Simulation summary

| formula | symmetry | theory | magnetic anisotropy constant K [MJ/m³] | magnetic anisotropy energy (MAE) [meV per magnetic atom] |
|---|---|---|---|---|
| Rb3Mo2Br9 | #194 | r2SCAN with spin–orbit coupling | -0.036 | -0.050 |
| V3NiAu | #107 | r2SCAN with spin–orbit coupling | 0.67 | 0.14 |